Computed values

Tm₂O₂(CN₂) (P3̄m1, No. 164) by r2SCAN -> heat capacity at constant volume (50 K) 21.0 J/(mol K), heat capacity at constant volume (100 K) 56.7 J/(mol K), heat capacity at constant volume (200 K) 102.2 J/(mol K), heat capacity at constant volume (298 K) 125.3 J/(mol K), heat capacity at constant volume (600 K) 153.3 J/(mol K), heat capacity at constant volume (1000 K) 164.5 J/(mol K)